Computed values

MS2 run on cubic cesium iodide finished: volume of the conventional unit cell (2 atoms) = 98.14 Å³